Simulation summary

Formula & Symmetry & System & Theory & Donor ionization energy of the anion vacancy relative to the conduction band edge from DD-RSH-CAM [eV] & Defect acceptor ionization energy E$_{A}$ − E$_{V}$ from DD-RSH-CAM [eV] & min(E$_{T}$ − E$_{V}$, E$_{C}$ − E$_{T}$) for the deepest defect level in DD-RSH-CAM [eV] \\
\hline
zinc chloride & P$\bar{3}$m1, #164 & Va$_{\mathrm{Cl}}$ center & the study of a defect in DD-RSH-CAM (with r²SCAN+rVV10's lattice and size correction) & 2.46 & 5.15 & 2.46 \\